Compound & Symmetry & Functional & Upper limit over lower limit of the lowest-frequency gap in the r2SCAN+U phonon spectrum (set to 1 without a gap) & Zero-point vibrational energy (ZPVE) calculated with r2SCAN+U [meV/atom] & Vibrational entropy at 298 K (r2SCAN+U) [J/(mol K)] & expt. \\
\hline
α-MoO3 & Pnma & r²SCAN+U+rVV10, harmonic & 1.02 & 76.9 & 74.4 & standard entropy = 77.7 J/(mol K) (orthorhombic, 298 K) \\